DFT results

r2SCAN run on HfSi3C4 (space group P-4m2), on the lattice of TiSi3C4 (remark: without LO-TO splitting) finished: highest phonon wavenumber at q = 0 (without LO–TO splitting) = 914 cm⁻¹
r2SCAN run on Ba2SbZnN (space group P4/mmm) (remark: without LO-TO splitting) finished: highest phonon wavenumber at q = 0 (without LO–TO splitting) = 284 cm⁻¹